Simulation summary

1. monoclinic TiPd2Ag4 (C2/m, no. 12): r²SCAN unit cell volume (14 atoms) 228.7 Å³
2. orthorhombic NiAsSe (Pmn21, no. 31): LDA unit cell volume (6 atoms) 97.90 Å³
3. tetragonal Ca5Pb4Al (P4/mmm, no. 123): r²SCAN unit cell volume (10 atoms) 289.1 Å³
4. Rh3Pt6Zn2Cd (C2/m): MACE-MPA-0 (machine-learned potential) unit cell volume (Z = 2) 362.6 Å³